Calculated properties

Crystal  Symmetry  System  Method  Remark  Work function [eV]
AgAl2PtTi2(11-20)  P-6m2  8.8 Å film  MVS  -  4.70
ScZrN2  P4/mmm  (110) surface, ending in ScZrN2 over ScZrN2  r2SCAN  -  2.04
Sb2SrZn2(100)  P4/nmm  -  r2SCAN+rVV10  -  4.01
Co2CuSn4(10-11)  R-3m  10.5 Å film  vdW-DF3-opt1  -  4.52
Au2CuMg2Sc2Zn(001)  P-4m2  outermost layer AuZn, subsurface ScMg  r2SCAN  -  4.23
Fe4Ge(110)  I4/m  4.4 Å film  r2SCAN  -  4.17
GaIn4Zn(100)  I422  outermost layer 2 In, subsurface 2 In  r2SCAN  -  4.11
SbSn4(123)  I4_1/a  -  r2SCAN  -  4.30
CSeTh2(10-14)  R-3m  -  r2SCAN+rVV10  -  2.40
La2Tm3Ru2  P-1  (100) surface  PBEsol  -  2.64
Mn2Zn5  -  (001) film, about 10 Å thick ({11-23} on the underlying hexagonal axes), with Fe for the outermost Mn  r2SCAN  doubtful  4.07
AlNi4Zr5(201)  P4/m  outermost layer 2 Ni, subsurface Zr  r2SCAN  -  3.84